{"formula": "In2GaAl5N8", "sg": "Cm, No. 8", "case": "neutral missing N atom (v_{N}) (site 8 of 8), 32-atom cell, from the pure elements", "xc": "r2SCAN meta-GGA", "formation energy [eV]": 4.87}
{"formula": "VW4O12", "sg": "I4/mmm", "case": "neutral O vacancy (2-fold site), 34-atom cell, from the pure elements", "xc": "DFT (PBEsol)", "formation energy [eV]": 4.20}
{"formula": "Ir4CuGa3", "sg": "I4/mmm, No. 139", "case": "neutral Ga-on-Cu antisite (Ga_{Cu}), 32-atom cell, from the pure elements", "xc": "DFT (PBEsol)", "formation energy [eV]": -1.12}
{"formula": "Hf5VC2N4", "sg": "P3m1, No. 156", "case": "neutral Hf-on-vanadium antisite (Hf_{V}), 48-atom cell, from the pure elements", "xc": "mBEEF", "remark": "doubtful: it includes the strain energy of another functional's geometry", "formation energy [eV]": -1.91}
{"formula": "Sr3InO", "sg": "Pmma", "case": "neutral Sr vacancy (9-fold site), 30-atom cell, from the pure elements", "xc": "r2SCAN+D3(BJ)", "remark": "doubtful: it includes the strain energy of another functional's geometry", "formation energy [eV]": 2.49}
{"formula": "Hf", "sg": "P6/mmm", "case": "neutral Hf vacancy, site 2d at 1/3 2/3 0.5, Hf-rich", "xc": "r2SCAN meta-GGA", "formation energy [eV]": 1.55, "measured": "Hf (α (hcp), P63/mmc): vacancy formation energy = 2.45 eV"}
{"formula": "CsKCd2Sb2", "sg": "P-3m1, No. 164", "case": "neutral Sb-on-Cd antisite (Sb_{Cd}), 24-atom cell, from the pure elements", "xc": "HSE06 hybrid DFT", "remark": "doubtful: it includes the strain energy of another functional's geometry", "formation energy [eV]": 1.22}
{"formula": "ZrTi3C2", "sg": "P-3m1", "case": "neutral Zr vacancy, 36-atom cell, from the pure elements", "xc": "r2SCAN meta-GGA", "formation energy [eV]": 4.84}
{"formula": "RhNiZn2", "sg": "Fm-3m, No. 225", "case": "neutral missing Rh atom (v_{Rh}), 32-atom cell, from the pure elements", "xc": "DFT (PBEsol)", "formation energy [eV]": 0.97}
{"formula": "monoclinic RhBi2", "case": "neutral missing Bi atom (v_{Bi}), site 4e at 0.35 0.64 0.13, Bi-rich", "xc": "r2SCAN meta-GGA", "formation energy [eV]": 2.40}
{"formula": "Zr2TiTe6", "case": "neutral Ti-on-Zr antisite in a sheet, 27-atom cell, from the pure elements", "xc": "BEEF-vdW", "remark": "doubtful: it includes the strain energy of another functional's geometry", "formation energy [eV]": 0.63}
{"formula": "Zr4InTe8", "sg": "R-3m, No. 166", "case": "neutral C in an interstitial position (C_{i}), 26-atom cell, from the pure elements", "xc": "r2SCAN-L", "remark": "doubtful: it includes the strain energy of another functional's geometry", "formation energy [eV]": 1.48}
{"formula": "YPd4Sb2", "sg": "P42/mnm, No. 136", "case": "neutral missing Sb atom (v_{Sb}), 28-atom cell, from the pure elements", "xc": "r2SCAN meta-GGA", "formation energy [eV]": 1.94}
{"formula": "RuRh2NiAl4", "sg": "Amm2, No. 38", "case": "neutral Ni-on-Rh antisite (Ni_{Rh}) (site 1 of 2), 32-atom cell, from the pure elements", "xc": "DFT (PBEsol)", "formation energy [eV]": 1.16}
{"formula": "Fe2BeSi", "sg": "I4/mmm, No. 139", "case": "neutral missing Be atom (v_{Be}), Be-rich", "xc": "r2SCAN meta-GGA", "formation energy [eV]": 1.34}
{"formula": "LaIrGe3", "sg": "I4mm", "case": "neutral Ge vacancy, site 2a at 0 0 0.58, Ge-rich", "xc": "r2SCAN meta-GGA", "formation energy [eV]": 1.88}